Calculated properties

Task: estimate the r2SCAN+rVV10 result for KSbTe [P4/nmm].
Answer: density 4.32 g/cm^3, E_coh 2.49 eV per atom and total DOS at the Fermi energy 0.409 per eV per atom

Task: estimate the DFT-r2SCAN result for V2CrAl2O11 [P1].
Answer: density 2.84 g/cm^3, energy above the lowest-energy combination of other phases 53 meV/atom and E_coh 5.71 eV per atom